{"compound": "Ge25Si25Te50 glass", "method": "r2SCAN+rVV10", "remark": "a learned potential made the glass; this method failed its lab check; its conductivities tend to be low", "Allen-Feldman thermal conductivity at 300 K [W/(m K)]": 0.148, "thermal diffusivity at 300 K [mm²/s]": 0.120}
{"compound": "Si0.44N0.23H0.33 glass (ρ = 2.417 g/cm³)", "method": "r2SCAN+rVV10", "remark": "a learned potential made the glass; this method failed its lab check; its conductivities tend to be low", "Allen-Feldman thermal conductivity at 300 K [W/(m K)]": 0.770, "thermal diffusivity at 300 K [mm²/s]": 0.384}
{"compound": "amorphous In75Ga25 oxide", "method": "r2SCAN+rVV10", "remark": "a learned potential made the glass; this method failed its lab check; its conductivities tend to be low", "Allen-Feldman thermal conductivity at 300 K [W/(m K)]": 0.794, "thermal diffusivity at 300 K [mm²/s]": 0.318}
{"compound": "amorphous Al87Ti13 oxide", "method": "r2SCAN+rVV10", "remark": "a learned potential made the glass; this method failed its lab check; its conductivities tend to be low", "Allen-Feldman thermal conductivity at 300 K [W/(m K)]": 1.48, "thermal diffusivity at 300 K [mm²/s]": 0.594}
{"compound": "HfO2-SiO2-Al2O3 glass (molar ratio 69.1:26.2:4.7)", "method": "r2SCAN+rVV10", "remark": "a learned potential made the glass; this method failed its lab check; its conductivities tend to be low", "Allen-Feldman thermal conductivity at 300 K [W/(m K)]": 0.721, "thermal diffusivity at 300 K [mm²/s]": 0.305}
{"compound": "As42Te39Se19 glass", "method": "r2SCAN+rVV10", "remark": "a learned potential made the glass; this method failed its lab check; its conductivities tend to be low", "Allen-Feldman thermal conductivity at 300 K [W/(m K)]": 0.134, "thermal diffusivity at 300 K [mm²/s]": 0.105}
{"compound": "amorphous Al56P24Si13La7 oxide", "method": "r2SCAN+rVV10", "remark": "a learned potential made the glass; this method failed its lab check; its conductivities tend to be low", "Allen-Feldman thermal conductivity at 300 K [W/(m K)]": 0.916, "thermal diffusivity at 300 K [mm²/s]": 0.440}
{"compound": "ZnO-Ga2O3-SnO2 glass (molar ratio 65.8:24.2:9.9)", "method": "r2SCAN+rVV10", "remark": "a learned potential made the glass; this method failed its lab check; its conductivities tend to be low", "Allen-Feldman thermal conductivity at 300 K [W/(m K)]": 0.811, "thermal diffusivity at 300 K [mm²/s]": 0.304}
{"compound": "SiO2-B2O3-Al2O3-GeO2 glass (molar ratio 60.6:18.7:10.3:10.3)", "method": "r2SCAN+rVV10", "remark": "a learned potential made the glass; this method failed its lab check; its conductivities tend to be low", "Allen-Feldman thermal conductivity at 300 K [W/(m K)]": 0.738, "thermal diffusivity at 300 K [mm²/s]": 0.432}
{"compound": "SiO2-doped ZrO2 glass (21 mol% SiO2)", "method": "r2SCAN+rVV10", "remark": "a learned potential made the glass; this method failed its lab check; its conductivities tend to be low", "Allen-Feldman thermal conductivity at 300 K [W/(m K)]": 0.947, "thermal diffusivity at 300 K [mm²/s]": 0.394}
{"compound": "amorphous In72Si22Ge6 oxide", "method": "r2SCAN+rVV10", "remark": "a learned potential made the glass; this method failed its lab check; its conductivities tend to be low", "Allen-Feldman thermal conductivity at 300 K [W/(m K)]": 0.666, "thermal diffusivity at 300 K [mm²/s]": 0.286}
{"compound": "ZrO2-doped Ta2O5 glass (14.8 mol% ZrO2)", "method": "r2SCAN+rVV10", "remark": "a learned potential made the glass; this method failed its lab check; its conductivities tend to be low", "Allen-Feldman thermal conductivity at 300 K [W/(m K)]": 0.694, "thermal diffusivity at 300 K [mm²/s]": 0.311}